DFT results

Within r2SCAN+rVV10, trigonal AgGaNb2S5 (silver gallium niobium sulfide) in P3m1, no. 156 is found to have a volume of 19.0 Å³/atom.
tetragonal Co2NiPdN (cobalt nickel palladium nitride) in P4/mmm, no. 123 was studied in DFT (r2SCAN), where its optical absorption per unit volume of a small spherical particle in water between 400 and 700 nm equals 17 μm²/μm³ and its optical absorption per unit volume of a small spherical particle in water between 700 and 1350 nm equals 4.9 μm²/μm³.
the cubic TiN(100)/orthorhombic Na3AgO2(110) interface was studied in r2SCAN+rVV10, where its shortest interatomic distance across the interface equals 1.85 Å and its dipole-induced potential shift at the interface equals 1.75 eV.
triclinic Au2BaSeSiTe3 in P1, no. 1 was studied in DFT (PBEsol) (remark: doubtful: the gap is so narrow that the bands may be inverted), where its CBM effective mass equals 0.28 m_e.
Within GFN1-xTB (tight binding), WS2 in P-6m2 (+1.5% biaxial strain in the (0001) plane, other dimensions held) (remark: doubtful: it relaxed to a cell whose proportions differ from the given one's by over 8%) is found to have a calculated lowest direct band-gap energy E_dir of 1.919 eV. Measurements on unstrained WS2 (phase not stated) find a smallest direct gap of 1.93 eV (single crystal, 5 K, exciton transition at K point, optical absorption).
rhombohedral TiNb3O6 (titanium niobium oxide) in R-3, no. 148 was studied in r2SCAN+U, where its total (electronic + ionic) dielectric constant equals 21.0.
CrO(PO4) in P4/n was studied in r2SCAN+U, where its formation enthalpy equals -2.09 eV/atom.
monoclinic C12H14BiBr5N2 in P21/c, no. 14 was studied in r2SCAN+rVV10 shifted to the HSE06 gap, where its calculated absorption onset energy minus bandgap equals 0.28 eV, its direct absorption onset at α = 10 μm⁻¹ equals 2.54 eV, its linear absorption coefficient (direct transitions, 589 nm) equals 0.00 per μm and its photovoltaic efficiency limit of a 0.5 μm film from direct optical transitions equals 12.5 %.
Within AM05, trigonal silver aluminium sulfide in P3m1, no. 156 is found to have a lowest zone-center optical phonon frequency (negative if imaginary) of 41.18 1/cm, a direction-averaged optical dielectric constant of 7.925, a static refractive index n(0) averaged over directions of 2.815 and a Δn (n_e − n_o) of 0.178. Measurements on AgAlS2 (chalcopyrite, I-42d) find a refractive index of 2.3.
Within DFT (r2SCAN), cubic PbNbF7 (lead niobium fluoride) in Pa-3, no. 205 is found to have a formation enthalpy of -3.16 eV/atom.
monoclinic ZrTi2Pd4As4 (zirconium titanium palladium arsenide) in Pm, no. 6 was studied in DFT (r2SCAN), where its bulk elastic modulus equals 136 GPa.
Within DFT (r2SCAN), cubic Nb-Rh-Pd compound Nb6RhPd in Pm-3, no. 200 is found to have a reflectance dip wavelength of 600 nm and a reflectivity at the bottom of the spectral dip of 65 %.
Within r2SCAN+rVV10 shifted to the HSE06 gap, trigonal NaCaScBr6 (sodium calcium scandium bromide) in P-31c, no. 163 is found to have a direct absorption onset at α = 1 μm⁻¹ of 4.61 eV, a calculated absorption onset energy minus bandgap of 0.12 eV, a direct absorption onset at α = 10 μm⁻¹ of 4.68 eV, a linear absorption coefficient (direct transitions, 589 nm) of 0.00 per μm and a photovoltaic efficiency limit of a 0.5 μm film from direct optical transitions of 0.0 %.
Within DFT (LDA), NbFe2 in Fd-3m is found to have a density of states N(E) averaged over approximately E_F ± 0.2 eV of 1.638 states/eV per atom, a spin polarization near the Fermi level of -8.94 % and a largest local magnetic moment (spin contribution) of 1.156 Bohr magnetons.
amorphous Al59Si22La19 oxide was studied in r2SCAN+rVV10 (remark: a learned potential made the glass; this method failed its lab check; its conductivities tend to be low), where its κ_AF at room temperature equals 0.915 W/(m·K) and its heat diffusivity at room temperature equals 0.431 mm²/s.
orthorhombic ordered InAs0.8P0.2 in Imm2, no. 44 was studied in DFT (PBEsol), where its formation enthalpy equals -0.20 eV/atom.
Within r2SCAN with spin–orbit coupling, tetragonal Ta-Ni-Ir compound TaNiIr2 in P4/mmm, no. 123 is found to have a spin-only saturation magnetization μ₀M_s of 0.14 T.
Within PET-MAD-S 1.6 (machine-learned potential), hexagonal Ag-Cu-Au-In compound AgCu3Au3In in P-6m2, no. 187 ((3,3) superlattice) is found to have a formation enthalpy of 0.01 eV/atom.
monoclinic Cs2PmTbO4 (cesium promethium terbium oxide) in P2/m, no. 10 was studied in DFT (r2SCAN) (remark: 4f levels left out), where its energy above the ground-state hull equals 8 meV atom⁻¹ and its mass density equals 6.81 g cm⁻³.
monoclinic Nb-Al compound NbAl in P21/m, no. 11 was studied in DFT (r2SCAN), where its product of resistivity and electron mean free path along the least favourable axis equals 19.3 ×10⁻¹⁶ Ω m².
Within r2SCAN with HSE06 band edges, a missing Cu atom (V(Cu)) in tetragonal Cu2La2O2STe in P4mm, no. 99 (optimal growth conditions for forming the defect) is found to have a formation energy for E_F in the middle of the band gap of -0.64 eV.
orthorhombic Ca-La-Ir-Cu compound CaLaIrCu in Amm2, no. 38 was studied in hybrid DFT (HSE06), where its lowest zone-center optical phonon frequency (negative if imaginary) equals 77.73 1/cm.
Within DFT (r2SCAN), tetragonal Ti-Pt-Cu-Au compound TiPtCuAu in I-4m2, no. 119 is found to have a magnetization M of 0.15 μB per atom.
Within DFT (r2SCAN), orthorhombic Mo-Ag compound Mo6Ag in Fmmm, no. 69 is found to have a density of states N(E) averaged over approximately E_F ± 0.2 eV of 0.581 states/eV per atom.